Crystal  Symmetry  Functional  Result
gallium monoxide  Imm2  PBEsol  cell volume (Z = 4) 122.6 Å³
Ni<sub>2</sub>Al  Fd-3m  HSE06  volume of the conventional unit cell (24 atoms) 283.8 Å³; volume per atom 11.82 Å³
Mg<sub>8</sub>V<sub>5</sub>O<sub>16</sub>  P1  r²SCAN  volume of the conventional unit cell (Z = 1) 292.6 Å³
zirconium orthosilicate  P4/mmm  PBEsol  unit cell volume 56.89 Å³; number of atoms in the cell 6
SrCaPt<sub>3</sub>O<sub>8</sub>  R3m  MACE-MPA-0 (machine-learned potential)  unit cell volume (hexagonal axes) 550.8 Å³; number of atoms in the cell 39; volume per atom 14.12 Å³
LiGaO2  P-3m1  r2SCAN+rVV10  volume of the unit cell (8 atoms) 75.68 Å³
tetragonal SrTiO3  I4/mcm  PBE  volume of the conventional unit cell 244.7 Å³; number of formula units Z 4
TaCo<sub>2</sub>Al  P4/mmm  SevenNet-0 (machine-learned potential)  unit cell volume (Z = 1) 52.05 Å³
rocksalt strontium telluride  Fm-3m  PBE  unit cell volume 303.9 Å³; number of formula units Z 4
CN  Pnnm  r²SCAN  conventional cell volume (Z = 4) 49.20 Å³; volume per atom 6.149 Å³
Ti<sub>6</sub>WAl<sub>5</sub>  Cmmm  PBEsol  volume of the unit cell 379.1 Å³; number of atoms in the cell 24
Rb<sub>3</sub>PbCl<sub>5</sub>  Pnma  r2SCAN+rVV10  unit cell volume (Z = 4) 1107 Å³; volume per atom 30.76 Å³
In<sub>4</sub>O<sub>3</sub>  I4/mmm  r²SCAN  volume of the unit cell 229.7 Å³; number of atoms in the cell 14
Ni<sub>3</sub>CuSn<sub>3</sub>  Cm  HSE12s  volume of the conventional unit cell (Z = 2) 228.7 Å³
beta-germanium monotelluride  -  SCAN  unit cell volume (Z = 4) 207.3 Å³; volume per atom 25.92 Å³
In4Al2P3As3  P3m1  GAM  unit cell volume 314.7 Å³; number of formula units Z 1
IrGa<sub>3</sub>  P4<sub>2</sub>/mnm  PET-OMat-S (machine-learned potential)  unit cell volume 296.0 Å³; number of formula units Z 4
Sr<sub>3</sub>La<sub>2</sub>UAs<sub>6</sub>  C2/m  r2SCAN+rVV10  volume of the conventional unit cell (24 atoms) 695.8 Å³
Ru6Rh6CuNi3  Fmm2  SevenNet-l3i5 (machine-learned potential)  cell volume V 859.5 Å³; number of formula units Z 4
Tm<sub>2</sub>Fe<sub>3</sub>Al<sub>9</sub>  Cmcm  PBE  cell volume 887.6 Å³; number of atoms in the cell 56
BiAl(BO₃)₂  R-3  r²SCAN  cell volume V (hexagonal axes) 305.7 Å³; number of atoms in the cell 30; volume per atom 10.19 Å³
WMoRu<sub>2</sub>  Pmmm  PBEsol  unit cell volume (4 atoms) 57.86 Å³
LaCu2AsP  Cmcm  PET-OMat-S (machine-learned potential)  conventional cell volume (Z = 4) 359.1 Å³
hexagonal La2O3  P-3m1  LAK  unit cell volume (Z = 1) 84.88 Å³; volume per atom 16.98 Å³